Calculated properties

Task: estimate the r²SCAN result for LuMnRh2 (Fm-3m).
Answer: largest atomic moment 4.06 μB, magnetisation 0.83 T, size of the spin polarisation at Fermi level 28 % and lead of parallel spins over the best other order 30 meV per magnetic atom

Q: What does r2SCAN+U give for MnCl3 (Fddd)?
A: The largest atomic moment is 3.74 μB, the magnetisation is 0.00 T and the lead of parallel spins over the best other order is -15 meV per magnetic atom.

Measurements on CrS (C2/c) find an ordered moment of 3.4 μB (for Cr, 77 K).
Q: What does r2SCAN+rVV10 give for CrS (R-3)?
A: The largest atomic moment is 3.22 μB, the magnetisation is 0.00 T and the lead of parallel spins over the best other order is -116 meV per magnetic atom.

Task: estimate the r2SCAN+U result for Cr2ClF5 (C2).
Answer: largest atomic moment 2.41 μB, magnetisation 0.00 T and lead of parallel spins over the best other order -13 meV per magnetic atom

Task: estimate the r²SCAN result for Gd2Ir5SnSi2 (P4/mbm).
Answer: largest atomic moment 7.01 μB, magnetisation 0.98 T, size of the spin polarisation at Fermi level 2 % and lead of parallel spins over the best other order 10 meV per magnetic atom

Task: estimate the r²SCAN result for Ni7Se6 (P-62m).
Answer: largest atomic moment 1.05 μB, magnetisation 0.00 T, size of the spin polarisation at Fermi level 0.0 % and lead of parallel spins over the best other order -124 meV per magnetic atom

In experiments on MnSeO3 (perovskite, Pnma), the ordered moment is 4.64 μB (for Mn, 2.6 K, neutron powder diffraction).
Task: estimate the r2SCAN+U result for MnSeO3 (Ima2).
Answer: largest atomic moment 4.14 μB, magnetisation 0.00 T and lead of parallel spins over the best other order -4.7 meV per magnetic atom

Q: What does r²SCAN give for CaYMn2O6 (Pmn21)?
A: The largest atomic moment is 2.98 μB, the magnetisation is 0.76 T, the size of the spin polarisation at Fermi level is 100 % and the lead of parallel spins over the best other order is 22 meV per magnetic atom.